DFT results

[r²SCAN] NaLaS2 (I41/amd): magnetic moment = 0.00 μB/formula unit
[GGA-PBEsol] LiSc2GaH2 (P6_3/mmc): magnetic moment = 0.00 μB/formula unit
[r²SCAN] CsSeF6 (R-3m): magnetic moment = 0.00 μB/formula unit
[HSE] MgZnNF (Imma): magnetic moment = 0.00 μB/formula unit
[r²SCAN] Na3BaAcO4 (P1): magnetic moment = 0.00 μB/formula unit
[r2SCAN+rVV10] Tl2HgSb2Te5 (Cm): magnetic moment = 0.00 μB/formula unit
[r²SCAN] Mg5CuHg3 (I4mm): magnetic moment = 0.00 μB/formula unit
[r2SCAN+rVV10] Pr13In4As10 (Immm) (remark: 4f moments left out): magnetic moment = 0.00 μB/formula unit
[r2SCAN+D4] AsI3 (C2/c): magnetic moment = 0.00 μB/formula unit
[r²SCAN] Y2Hf3N4 (P-3m1): magnetic moment = 0.00 μB/formula unit
[r²SCAN] TmRh4Al (I4/mmm) (remark: 4f moments left out): magnetic moment = 0.00 μB/formula unit
[r²SCAN] Mn4BBi2 (I4/mcm): magnetic moment = 13.76 μB/formula unit